Calculated properties

DFT-r2SCAN run on In2Cu2TeS3 in C2 finished: r.m.s. amplitude of vibration of copper parallel to the a axis at 298 K = 0.131 Å, rms displacement u_rms of Cu along [010] at T = 298 K = 0.136 Å, root mean square atomic displacement (Cu, ∥ c, 298 K) = 0.134 Å, r.m.s. amplitude of vibration of indium parallel to the a axis at 298 K = 0.108 Å, rms displacement u_rms of In along [010] at T = 298 K = 0.108 Å, root mean square atomic displacement (In, ∥ c, 298 K) = 0.110 Å
DFT-r2SCAN run on Ca3PBr3 in Pm-3m finished: effective mass of electrons = 0.42 m0
r²SCAN+D3(BJ)-ATM run on Ca4N2ClI in R-3m finished: softest optical mode frequency at q = 0 (negative if unstable) = 66.85 1/cm, one-third of the trace of the high-frequency dielectric tensor = 4.753, mean long-wavelength refractive index = 2.180, optical anisotropy Δn (n_e − n_o) = -0.055
DFT-r2SCAN run on Zn9Ir2La3 in Immm finished: unscreened Drude ħω_p = 3.04 eV, minimum unscreened plasma energy over polarizations = 2.61 eV, lowest-energy plasmon = 13.18 eV, localised surface plasmon Q factor (−ε_1/ε_2) for 633 nm light = 0.26, total solar absorptance of an opaque surface = 38 %, light transmittance τ_v of a 10 nm layer = 27 %
DFT-r2SCAN run on ZnPt2Fe in P4/mmm finished: Fermi-level density of states g(E_F) in the presence of SOC = 0.40 per eV per atom, atomization energy per atom with SOC = 4.55 eV per atom
DFT (LDA) run on Y2SnS in R-3m finished: atomic volume = 23.2 Å^3/atom
DFT-r2SCAN run on Sr2CuTe2F2 in P-4m2 finished: Bader volume averaged over Sr sites = 17.9 Å^3, Bader volume averaged over Cu sites = 16.2 Å^3, Bader volume averaged over Te sites = 40.7 Å^3, Bader volume averaged over F sites = 14.5 Å^3
r²SCAN+rVV10 run on bilayer GeTe (remark: this method failed a lab check: normal stiffness) finished: out-of-plane interlayer force constant per unit area = 48.8 GPa/nm
DFT-r2SCAN run on IrZr2Si in P21/m finished: minimum Ir–Si interatomic distance = 2.52 Å, minimum Zr–Ir interatomic distance = 2.75 Å
DFT-r2SCAN run on La2ZnIrO6 in P21/c finished: one-dimensional r.m.s. amplitude of vibration of lanthanum atoms at 0 K = 0.034 Å, one-dimensional r.m.s. amplitude of vibration of zinc atoms at 0 K = 0.041 Å, one-dimensional r.m.s. amplitude of vibration of iridium atoms at 0 K = 0.026 Å, one-dimensional r.m.s. amplitude of vibration of oxygen atoms at 0 K = 0.058 Å
DFT-r2SCAN run on Sn2Pd4CaBa in P-6m2 finished: unscreened Drude ħω_p = 5.23 eV, minimum unscreened plasma energy over polarizations = 1.79 eV, lowest-energy plasmon = 10.74 eV, localised surface plasmon Q factor (−ε_1/ε_2) for 633 nm light = 0.49, total solar absorptance of an opaque surface = 38 %, light transmittance τ_v of a 10 nm layer = 52 %
r²SCAN+rVV10 run on OsRb2O2Cl4 in I4/mmm finished: minimum Os–O interatomic distance = 1.74 Å, minimum Os–Cl interatomic distance = 2.40 Å, minimum Rb–Cl interatomic distance = 3.35 Å
DFT-r2SCAN run on CuSi3P4 in Fmm2 finished: principal component of the electric field gradient at the copper site = -0.81 ×10²¹ V/m², quadrupole asymmetry parameter for copper = 0.46, Cu quadrupolar coupling constant C_Q (absolute value) = 4.33 MHz, position of the highest-frequency peak in the copper NQR spectrum = 2.24 MHz
DFT-r2SCAN run on Sn4ZrHf in Amm2 finished: mean interband ε″ (800–2500 nm) = 35
r²SCAN+rVV10 run on Bi3La4N2 in C2/m finished: elastic stiffness constant C46 = 12.3 GPa
DFT-r2SCAN run on Ca4TiN4 in P-1, at 300 K finished: frequency at 50% cumulative lattice thermal conductivity for 100 nm grains = 93 1/cm, frequency at 90% cumulative lattice thermal conductivity for 100 nm grains = 260 1/cm
r²SCAN+rVV10 run on C11H9ClN2O2 in P-1 finished: elastic stiffness constant C24 = 5.2 GPa, elastic stiffness constant C25 = 0.9 GPa, elastic stiffness constant C26 = 8.3 GPa, elastic stiffness constant C34 = 5.6 GPa, elastic stiffness constant C35 = -3.4 GPa, elastic stiffness constant C36 = -3.0 GPa
r²SCAN + SOC run on RuCrTaTi in P4mm finished: m_L(Ti) with spins along the c direction = 0.002 Bohr magnetons, m_L(Ta) with spins along the c direction = -0.021 Bohr magnetons, m_L(Cr) with spins along the c direction = -0.017 Bohr magnetons, m_orb(Ti) for M ∥ a = -0.006 Bohr magnetons, m_orb(Ta) for M ∥ a = -0.019 Bohr magnetons
r²SCAN + SOC run on indium nitride in F-43m, holes (remark: The undoped crystal's own electrons and holes change the coefficient by 10 μV/K or more up to 10²⁰ per cm³ at 300 K, up to 10²⁰ at 600 K and up to 10²⁰ at 900 K, and the second set's often at heavier doping and lower temperature too. Those values, of which some even have their sign reversed, hang on the gap, and on giving electrons and holes the same relaxation time. r2SCAN can close a real gap. HSE06 gives these bands a gap of 0.48 eV) finished: S at carrier concentration 1e+18 cm⁻³ and T = 900 K = -42 μV K⁻¹, S at carrier concentration 1e+19 cm⁻³ and T = 900 K = -16 μV K⁻¹, S at carrier concentration 1e+20 cm⁻³ and T = 900 K = 200 μV K⁻¹, S at carrier concentration 1e+21 cm⁻³ and T = 900 K = 182 μV K⁻¹
DFT-r2SCAN run on SrIr3Si2 in P6/mmm finished: unscreened Drude ħω_p = 6.04 eV, minimum unscreened plasma energy over polarizations = 3.45 eV, lowest-energy plasmon = 18.47 eV, localised surface plasmon Q factor (−ε_1/ε_2) for 633 nm light = 0.51, total solar absorptance of an opaque surface = 36 %
rMGGAC run on NbTaIn2O8 in P2 (remark: doubtful: the run may have ended in a false, metastable or unconverged electronic or spin state) finished: calculated minimum direct band gap = 4.207 eV
r²SCAN with HSE06 band edges run on Al7BN8 in Cm, interstitial H, in the growth that favours it most finished: defect formation energy at the valence band maximum (q = -1) = 5.09 eV
DFT-r2SCAN run on AgEuCaSi3 in Fmmm finished: modulus of rigidity = 48 GPa, E = 116 GPa
DFT-r2SCAN run on La5GeSe4 in I4/m, neutral La vacancy (next to 2 Ge and 4 Se), 30-atom cell finished: average DOS within approximately ±0.4 eV of the Fermi level = 0.418 states/eV per atom